Simulation summary

With r²SCAN, we obtain for Zn3P6N12Cl (space group R3m) a unit cell volume (hexagonal axes) of 837.5 Å³ and a number of atoms in the cell of 66.
With r²SCAN, we obtain for Ga2Zn2Ca2Sr (space group R-3m) a unit cell volume (hexagonal axes, Z = 3) of 537.2 Å³ and a volume per atom of 25.58 Å³.
Calculations on BiO2 (space group P42/mnm) with PBEsol yield a unit cell volume of 92.40 Å³ and a number of atoms in the cell of 6.
Calculations on RhLaSi (space group P4/nmm) with PBEsol yield a unit cell volume (6 atoms) of 122.3 Å³.
Calculations on hexagonal close-packed Al with PBE yield a unit cell volume of 33.18 Å³ and a number of atoms in the cell of 2.
With r²SCAN, we obtain for In2NbTi2 (space group C2/m) a unit cell volume (10 atoms) of 190.5 Å³.
Calculations on FeTiF6 (space group R-3) with r2SCAN+rVV10 yield a unit cell volume (hexagonal axes, Z = 3) of 300.0 Å³.
With PBEsol, we obtain for SnOS (space group P213) a unit cell volume (Z = 4) of 188.0 Å³.
With PBEsol, we obtain for HfGaAl2 (space group I4/mmm) a unit cell volume of 134.7 Å³ and a number of formula units Z of 2.
With r2SCAN+D4, we obtain for GaSe (space group Fm-3m) a unit cell volume (8 atoms) of 161.6 Å³ and a volume per atom of 20.19 Å³.
With r2SCAN+rVV10, we obtain for PaRb2OCl5 (space group I4mm) a unit cell volume of 523.1 Å³ and a number of formula units Z of 2.
With r²SCAN, we obtain for HgAg4Sr (space group P-6m2) a unit cell volume (Z = 1) of 134.1 Å³.